Q: What does GGA-PBEsol give for W$_2$GaAlY$_2$O$_{12}$ (P$\bar{3}$) (remark: doubtful)?
A: The hole effective mass (harmonic mean over directions) is 2.271 mₑ.

Task: estimate the N12 result for Zn$_2$HgCdS$_4$ (Ama2).
Answer: hole effective mass (harmonic mean over directions) 0.370 mₑ and relative energy E$_{rel}$ (reference: I$\bar{4}$ ordering) 13.07 meV per atom

Q: What does TASK give for CaSnO3 (R-3) (remark: doubtful)?
A: The hole effective mass (harmonic mean over directions) is 2.377 mₑ.

Task: estimate the TASK result for Sn$_2$ZrS$_3$Se$_3$ (P3m1).
Answer: hole effective mass (harmonic mean over directions) 0.607 mₑ

Q: What does r²SCAN give for Be$_2$PN$_3$ (Cmc2$_1$)?
A: The hole effective mass (harmonic mean over directions) is 0.963 mₑ.

Q: What does r²SCAN give for Ga$_2$CaS$_2$Te$_2$ (C2)?
A: The hole effective mass (harmonic mean over directions) is 0.512 mₑ.

Task: estimate the GGA-PBEsol result for BaS (Pm-3m) (at 6 GPa) (remark: doubtful).
Answer: hole effective mass (harmonic mean over directions) 0.375 mₑ

Q: What does r²SCAN give for CuKCs$_4$O$_2$Se (P4/mmm) (remark: doubtful)?
A: The hole effective mass (harmonic mean over directions) is 2.298 mₑ.

Task: estimate the SCAN result for MoTa$_2$O$_8$ (Cmm2) (+6.75% shear deformation between [010] and [001]) (remark: doubtful: the cells may differ in a second way, such as a distortion that only some of them made, so their differences needn't come from the stated change).
Answer: hole effective mass (harmonic mean over directions) 2.199 mₑ and strain-induced change in total energy 8.751 meV per atom

Task: estimate the GGA-PBEsol result for Mg2Zn3Se3Te2 (Cm) (remark: doubtful).
Answer: hole effective mass (harmonic mean over directions) 0.299 mₑ

Task: estimate the GGA-PBEsol result for Mg2MnSe3 (Imm2) (at 2 GPa) (remark: doubtful).
Answer: hole effective mass (harmonic mean over directions) 0.447 mₑ

Task: estimate the rVV10 result for C$_{23}$H$_{12}$F$_3$NO$_6$S$_4$ (P$\bar{1}$).
Answer: hole effective mass (harmonic mean over directions) 5.407 mₑ

Task: estimate the r²SCAN result for ZnMgC$_2$N$_4$ (R$\bar{3}$m) ((2,2) superlattice).
Answer: hole effective mass (harmonic mean over directions) 1.608 mₑ

Task: estimate the AK13 result for BeCd3S2Te2 (R3m).
Answer: hole effective mass (harmonic mean over directions) 0.476 mₑ

Task: estimate the HSE result for RhLiCs$_2$Cl$_6$ (P$\bar{3}$m1) (remark: doubtful).
Answer: hole effective mass (harmonic mean over directions) 2.994 mₑ

Q: What does r2SCAN+D3(BJ) give for ordered Al$_{0.5}$Ga$_{0.5}$Te (Cm) (biaxial ε$_∥$ = -3%, (001) plane)?
A: The hole effective mass (harmonic mean over directions) is 0.343 mₑ, the strain-induced change in total energy is 16.75 meV per atom and the avg. in-plane stress (+ = tension) is -3.046 GPa.

Q: What does HSE give for Sn$_2$Cs$_2$Br$_4$ClI (Amm2)?
A: The hole effective mass (harmonic mean over directions) is 0.144 mₑ.

Task: estimate the r²SCAN result for VLi$_3$Te$_4$ (P$\bar{4}$3m).
Answer: hole effective mass (harmonic mean over directions) 1.122 mₑ

Task: estimate the HSE result for AlKO$_2$ (Pbca) (biaxial ε$_∥$ = -1.6%, (001) plane) (remark: doubtful).
Answer: hole effective mass (harmonic mean over directions) 3.307 mₑ

Task: estimate the GGA-PBEsol result for YLaO$_3$ (R$\bar{3}$) (biaxial ε$_∥$ = -0.75%, (11$\bar{2}$0) plane) (remark: doubtful).
Answer: hole effective mass (harmonic mean over directions) 1.427 mₑ

Q: What does TM give for Al$_4$ScCuO$_8$ (R3m) (remark: doubtful)?
A: The hole effective mass (harmonic mean over directions) is 5.151 mₑ.

Q: What does r²SCAN give for InYS$_3$ (R3c) (remark: doubtful)?
A: The hole effective mass (harmonic mean over directions) is 1.216 mₑ.

Q: What does r²SCAN give for Hf$_2$Ba$_3$O$_7$ (I4/mmm) (remark: doubtful)?
A: The hole effective mass (harmonic mean over directions) is 1.457 mₑ.

Q: What does GGA-PBEsol give for SnSrF$_6$ (R$\bar{3}$m) (remark: doubtful)?
A: The hole effective mass (harmonic mean over directions) is 2.695 mₑ.